Calculated properties

According to r2SCAN+U+rVV10, Fr2LiMoI6 (space group Fm-3m) has a MFA critical temperature Tc of 9.7 K, a Weiss temperature of -29 K and a bandwidth of spin-wave excitations of 3.3 meV. At the SevenNet-l3i5 (machine-learned potential) level, CdSbO3 (space group R3) shows an enthalpy of formation of -1.2 eV/atom.